Task: estimate the DFT (r2SCAN) result for LaTi2Zn9 (No. 166).
Answer: states at the Fermi level per eV per atom of its element (La 5d) 0.57, states at the Fermi level per eV per atom of its element (La 4f) 0.076, states at the Fermi level per eV per atom of its element (Ti 3d) 0.98 and states at the Fermi level per eV per atom of its element (Zn 3d) 0.008

Task: estimate the DFT (r2SCAN) result for BaF7Zn2 (No. 14).
Answer: states at the Fermi level per eV per atom of its element (Ba 5d) 0.018, states at the Fermi level per eV per atom of its element (Zn 3d) 0.66 and states at the Fermi level per eV per atom of its element (F 2p) 0.42

Q: What does DFT (r2SCAN) give for Au7GaSb2Sn2 (No. 139)?
A: The states at the Fermi level per eV per atom of its element (Au 5d) is 0.12, the states at the Fermi level per eV per atom of its element (Ga 4s) is 0.17, the states at the Fermi level per eV per atom of its element (Ga 4p) is 0.49, the states at the Fermi level per eV per atom of its element (Sn 5s) is 0.071, the states at the Fermi level per eV per atom of its element (Sn 5p) is 0.49 and the states at the Fermi level per eV per atom of its element (Sb 5s) is 0.034.

Q: What does DFT (r2SCAN) give for Ba3Au2Sn4 (C2/m)?
A: The states at the Fermi level per eV per atom of its element (Ba 5d) is 0.57, the states at the Fermi level per eV per atom of its element (Au 5d) is 0.10, the states at the Fermi level per eV per atom of its element (Sn 5s) is 0.011 and the states at the Fermi level per eV per atom of its element (Sn 5p) is 0.56.

Q: What does DFT (r2SCAN) give for GaIrRuV (No. 216)?
A: The states at the Fermi level per eV per atom of its element (V 3d) is 2.00, the states at the Fermi level per eV per atom of its element (Ru 4d) is 0.29, the states at the Fermi level per eV per atom of its element (Ir 5d) is 0.31, the states at the Fermi level per eV per atom of its element (Ga 4s) is 0.044 and the states at the Fermi level per eV per atom of its element (Ga 4p) is 0.028.

Task: estimate the DFT (r2SCAN) result for BaIrSnGe2 (I4mm).
Answer: states at the Fermi level per eV per atom of its element (Ba 5d) 0.23, states at the Fermi level per eV per atom of its element (Ir 5d) 0.43, states at the Fermi level per eV per atom of its element (Sn 5s) 0.039, states at the Fermi level per eV per atom of its element (Sn 5p) 0.34, states at the Fermi level per eV per atom of its element (Ge 4s) 0.040 and states at the Fermi level per eV per atom of its element (Ge 4p) 0.20

Q: What does DFT (r2SCAN) give for CaSn3 (P4mm)?
A: The states at the Fermi level per eV per atom of its element (Ca 3d) is 0.17, the states at the Fermi level per eV per atom of its element (Sn 5s) is 0.019 and the states at the Fermi level per eV per atom of its element (Sn 5p) is 0.20.

Task: estimate the r2SCAN+U result for BiCuNiO4 (No. 74).
Answer: states at the Fermi level per eV per atom of its element (Bi 6s) 0.002, states at the Fermi level per eV per atom of its element (Bi 6p) 0.001, states at the Fermi level per eV per atom of its element (Cu 3d) 0.39, states at the Fermi level per eV per atom of its element (Ni 3d) 0.011 and states at the Fermi level per eV per atom of its element (O 2p) 0.036

Q: What does DFT (r2SCAN) give for Ca6GeIn5 (No. 65)?
A: The states at the Fermi level per eV per atom of its element (Ca 3d) is 0.26, the states at the Fermi level per eV per atom of its element (In 5s) is 0.046, the states at the Fermi level per eV per atom of its element (In 5p) is 0.45, the states at the Fermi level per eV per atom of its element (Ge 4s) is 0.030 and the states at the Fermi level per eV per atom of its element (Ge 4p) is 0.51.

Task: estimate the DFT (r2SCAN) result for CaPd6Y (No. 123).
Answer: states at the Fermi level per eV per atom of its element (Ca 3d) 0.33, states at the Fermi level per eV per atom of its element (Y 4d) 0.51 and states at the Fermi level per eV per atom of its element (Pd 4d) 0.52

Q: What does DFT (r2SCAN) give for TiV2N (P4/nmm)?
A: The states at the Fermi level per eV per atom of its element (Ti 3d) is 0.57, the states at the Fermi level per eV per atom of its element (V 3d) is 0.79 and the states at the Fermi level per eV per atom of its element (N 2p) is 0.067.

Task: estimate the DFT (r2SCAN) result for CuLa8Rh5 (No. 82).
Answer: states at the Fermi level per eV per atom of its element (La 5d) 0.28, states at the Fermi level per eV per atom of its element (La 4f) 0.032, states at the Fermi level per eV per atom of its element (Rh 4d) 0.079 and states at the Fermi level per eV per atom of its element (Cu 3d) 0.026

Task: estimate the DFT (r2SCAN) result for BaAu4In2Ga (R-3m).
Answer: states at the Fermi level per eV per atom of its element (Ba 5d) 0.46, states at the Fermi level per eV per atom of its element (Au 5d) 0.075, states at the Fermi level per eV per atom of its element (In 5s) 0.11, states at the Fermi level per eV per atom of its element (In 5p) 0.35, states at the Fermi level per eV per atom of its element (Ga 4s) 0.16 and states at the Fermi level per eV per atom of its element (Ga 4p) 0.30

Task: estimate the DFT (r2SCAN) result for C6TaV5 (No. 12).
Answer: states at the Fermi level per eV per atom of its element (Ta 5d) 0.25, states at the Fermi level per eV per atom of its element (V 3d) 0.78 and states at the Fermi level per eV per atom of its element (C 2p) 0.12

Task: estimate the DFT (r2SCAN) result for HfPt2Zn3 (No. 191).
Answer: states at the Fermi level per eV per atom of its element (Hf 5d) 1.30, states at the Fermi level per eV per atom of its element (Pt 5d) 0.22 and states at the Fermi level per eV per atom of its element (Zn 3d) 0.017

Q: What does DFT (r2SCAN) give for Fe5CoIr6 (C2/m)?
A: The states at the Fermi level per eV per atom of its element (Fe 3d) is 0.36, the states at the Fermi level per eV per atom of its element (Co 3d) is 0.55 and the states at the Fermi level per eV per atom of its element (Ir 5d) is 0.61.

Q: What does r2SCAN+rVV10 give for Li2Te3U (No. 12)?
A: The states at the Fermi level per eV per atom of its element (U 6d) is 0.063, the states at the Fermi level per eV per atom of its element (U 5f) is 0.77, the states at the Fermi level per eV per atom of its element (Te 5s) is 0.003 and the states at the Fermi level per eV per atom of its element (Te 5p) is 0.050.

Task: estimate the DFT (r2SCAN) result for AgAlSc2 (No. 123).
Answer: states at the Fermi level per eV per atom of its element (Sc 3d) 0.81, states at the Fermi level per eV per atom of its element (Ag 4d) 0.077 and states at the Fermi level per eV per atom of its element (Al 3p) 0.23

Q: What does r2SCAN+U give for TiO (titanium monoxide) (No. 1)?
A: The states at the Fermi level per eV per atom of its element (Ti 3d) is 0.068 and the states at the Fermi level per eV per atom of its element (O 2p) is 0.007.

Q: What does DFT (r2SCAN) give for Pt3GeSi2 (P21/m)?
A: The states at the Fermi level per eV per atom of its element (Pt 5d) is 0.18, the states at the Fermi level per eV per atom of its element (Ge 4s) is 0.047, the states at the Fermi level per eV per atom of its element (Ge 4p) is 0.29 and the states at the Fermi level per eV per atom of its element (Si 3p) is 0.19.

Task: estimate the DFT (r2SCAN) result for Ba7IrAu3 (Cm).
Answer: states at the Fermi level per eV per atom of its element (Ba 5d) 0.65, states at the Fermi level per eV per atom of its element (Ir 5d) 0.13 and states at the Fermi level per eV per atom of its element (Au 5d) 0.027

Task: estimate the DFT (r2SCAN) result for B2 ScPt (Pm-3m).
Answer: states at the Fermi level per eV per atom of its element (Sc 3d) 0.49 and states at the Fermi level per eV per atom of its element (Pt 5d) 0.24

Q: What does DFT (r2SCAN) give for Al2Pd5Sc (No. 139)?
A: The states at the Fermi level per eV per atom of its element (Sc 3d) is 0.24, the states at the Fermi level per eV per atom of its element (Pd 4d) is 0.15 and the states at the Fermi level per eV per atom of its element (Al 3p) is 0.25.

Task: estimate the DFT (r2SCAN) result for Mn12P7U2 (No. 174).
Answer: states at the Fermi level per eV per atom of its element (U 6d) 0.56, states at the Fermi level per eV per atom of its element (U 5f) 1.94, states at the Fermi level per eV per atom of its element (Mn 3d) 0.64 and states at the Fermi level per eV per atom of its element (P 3p) 0.12

Q: What does DFT (r2SCAN) give for Cu3Ni2Pd3 (No. 71)?
A: The states at the Fermi level per eV per atom of its element (Ni 3d) is 1.58, the states at the Fermi level per eV per atom of its element (Pd 4d) is 0.46 and the states at the Fermi level per eV per atom of its element (Cu 3d) is 0.20.

Q: What does DFT (r2SCAN) give for Ga2Sn2Zr5 (No. 64)?
A: The states at the Fermi level per eV per atom of its element (Zr 4d) is 1.06, the states at the Fermi level per eV per atom of its element (Ga 4s) is 0.010, the states at the Fermi level per eV per atom of its element (Ga 4p) is 0.10, the states at the Fermi level per eV per atom of its element (Sn 5s) is 0.016 and the states at the Fermi level per eV per atom of its element (Sn 5p) is 0.20.

Q: What does DFT (r2SCAN) give for Al3BaCa2Ga2 (No. 194)?
A: The states at the Fermi level per eV per atom of its element (Ba 5d) is 0.17, the states at the Fermi level per eV per atom of its element (Ca 3d) is 0.36, the states at the Fermi level per eV per atom of its element (Ga 4s) is 0.016, the states at the Fermi level per eV per atom of its element (Ga 4p) is 0.33 and the states at the Fermi level per eV per atom of its element (Al 3p) is 0.22.

Task: estimate the DFT (r2SCAN) result for Ca2PdPtSn4 (No. 38).
Answer: states at the Fermi level per eV per atom of its element (Ca 3d) 0.24, states at the Fermi level per eV per atom of its element (Pd 4d) 0.17, states at the Fermi level per eV per atom of its element (Pt 5d) 0.17, states at the Fermi level per eV per atom of its element (Sn 5s) 0.073 and states at the Fermi level per eV per atom of its element (Sn 5p) 0.28

Task: estimate the DFT (r2SCAN) result for Ca5N2Sn3Sr2 (No. 65).
Answer: states at the Fermi level per eV per atom of its element (Sr 4d) 0.13, states at the Fermi level per eV per atom of its element (Ca 3d) 0.030, states at the Fermi level per eV per atom of its element (Sn 5s) 0.030, states at the Fermi level per eV per atom of its element (Sn 5p) 0.16 and states at the Fermi level per eV per atom of its element (N 2p) 0.029

Task: estimate the DFT (r2SCAN) result for GaIr6Sc5 (No. 71).
Answer: states at the Fermi level per eV per atom of its element (Sc 3d) 0.034, states at the Fermi level per eV per atom of its element (Ir 5d) 0.11, states at the Fermi level per eV per atom of its element (Ga 4s) 0.003 and states at the Fermi level per eV per atom of its element (Ga 4p) 0.13

Task: estimate the DFT (r2SCAN) result for CaPdSb (No. 187).
Answer: states at the Fermi level per eV per atom of its element (Ca 3d) 0.20, states at the Fermi level per eV per atom of its element (Pd 4d) 0.23, states at the Fermi level per eV per atom of its element (Sb 5s) 0.017 and states at the Fermi level per eV per atom of its element (Sb 5p) 0.51

Task: estimate the DFT (r2SCAN) result for ZrNiAu (I4mm).
Answer: states at the Fermi level per eV per atom of its element (Zr 4d) 0.51, states at the Fermi level per eV per atom of its element (Ni 3d) 0.26 and states at the Fermi level per eV per atom of its element (Au 5d) 0.040